We ran HSE06 on ZnSc2SnN4 (I-4) and found that its computed smallest direct gap is 3.830 eV. When Sr5Ir3O12 (P-62m) is calculated with r2SCAN (remark: may be too low, without LO-TO splitting), the highest phonon frequency is 652 cm-1. When Tb4GaSbS9 (Aea2) (on the r2SCAN structure) is calculated with B3LYP (remark: 4f levels left out), the computed band gap is 3.53 eV. In the lab, it shows a band gap of 2.44 eV (orthorhombic). When Y8GeTe3Se3 (R-3m) is calculated with r2SCAN+rVV10, the shear modulus is 38.2 GPa, the Young's modulus is 96.2 GPa, the Poisson ratio is 0.26, the density is 5.64 g/cm³, the hydrostatic bulk modulus is 66.1 GPa and the universal anisotropy index is 1.1. When Ba2In3Ge (Cm) is calculated with r2SCAN, the elastic constant (C11) is 71.5 GPa, the elastic constant (C12) is 16.0 GPa, the elastic constant (C13) is 18.1 GPa, the elastic constant (C22) is 69.4 GPa, the elastic constant (C23) is 28.9 GPa and the elastic constant (C33) is 48.6 GPa. When Sr2Ta2O7 (C2/m) is calculated with r2SCAN, the density is 5.498 g/cm³, the mean distance to the nearest neighbour is 1.969 Å, the lattice constant a is 6.823 Å, the lattice constant b is 10.35 Å, the lattice constant c is 5.674 Å and the β of the conventional cell is 102.0 °. When Bi3InSe6 (R3m) is calculated with HSE06+D3 (remark: with a line 85% as strong at 97 cm⁻¹), the frequency of the strongest infrared line in HSE06 is 77 cm⁻¹. We ran r2SCAN on SrPd5 (P6/mmm) and found that its resistivity rise at 300 K is 0.35 % per K, its resistivity at 77 K is 4.1 μΩ cm, its resistivity of 8nm wire along best of three axes at 300 K is 23 μΩ cm, its current weighted mean free path at 300 K is 6.3 nm, its Drude lifetime at 300 K is 11 fs and its electronic thermal conductivity by Wiedemann Franz at 300 K is 36 W/(m K). When Sr2MgNi3As4 (P-4m2) is calculated with r2SCAN, the formation energy is -0.76 eV/atom. We ran PBEsol on Ca3GeO5 (P-43m) and found that its electron effective mass is 0.42 m_e. When the (01-15) surface of Ge3Te4 (R-3m) is calculated with r2SCAN, the surface energy is 0.17 J/m2. We ran r2SCAN on Ag2Ga5 (R-3m) and found that its unscreened plasma energy of free electrons is 8.41 eV, its least unscreened plasma energy over polarisations is 7.15 eV, its lowest plasmon is 12.34 eV, its plasmonic quality −ε1/ε2 at 633 nm is 1.6, its sunlight absorbed by an opaque piece is 13 % and its daylight through a 10 nm film is 12 %. We ran r2SCAN on V4CrRh (P-3m1) and found that its volume is 13.2 Å³/atom. We ran r2SCAN+rVV10 shifted to the HSE06 gap on LiAuI6 (P-1) and found that its refractive index at 589 nm (at 45° from c) is 2.07, its refractive index at 589 nm (at 28° from b) is 2.63 and its refractive index at 589 nm (at 44° from a) is 3.14. We ran r2SCAN with HSE06 band edges on N at the O position (N_O) in ordered Ba0.5Sr0.5ZnOSe (P3m1) (site 1c at 2/3 1/3 0.93, in the growth that favours it most) and found that its formation energy with Fermi level in mid gap is 2.97 eV. When La4SiSbS2 (P2/m) is calculated with r2SCAN+rVV10, the permittivity at 633 nm (ε1) is 5.5 and the permittivity at 633 nm (ε2) is 6.4. When ordered NaCuTe0.5Se0.5 (P-6m2) is calculated with r2SCAN, the energy above hull is 47 meV/atom, the cohesive energy is 3.10 eV/atom, the density is 4.79 g/cm³ and the formation energy with spin-orbit coupling is -0.638 eV/atom. We ran r2SCAN on Ba2Pd3Sn4Ge (P-4m2) and found that its volume is 25.0 Å³/atom. We ran r2SCAN on CaInF3 (R3m) (remark: signs depend on the cell's orientation) and found that its piezoelectric stress coefficient (e15) is -0.13 C/m², its piezoelectric stress coefficient (e22) is 0.46 C/m², its piezoelectric stress coefficient (e31) is -0.21 C/m² and its piezoelectric stress coefficient (e33) is 0.97 C/m². When ZnGa10O16 (R3m) is calculated with r2SCAN, the formation energy is -2.04 eV/atom. When Na4ReO5 (P-1) is calculated with r2SCAN, the magnetisation is 0.099 T. We ran r2SCAN+rVV10 on C4H7K3O12P2 (P-1) and found that its gap slope with pressure is 18.0 meV/GPa, its computed gap slope with log volume is -0.33 eV, its computed least direct gap slope with log volume is -0.65 eV and its hydrostatic bulk modulus is 18.4 GPa. When Nb3AlC2 (P63/mmc) is calculated with r2SCAN, the root-mean-square Fermi velocity is 3.44 10⁵ m/s, the plasma frequency along a is 2.62 eV, the plasma frequency along b is 2.62 eV and the plasma frequency along c is 1.87 eV. When iridium-193 Mössbauer spectra of NbCrIr6 (P-6m2) is calculated with r2SCAN, the mean isomer shift against Ir metal is 0.56 mm/s.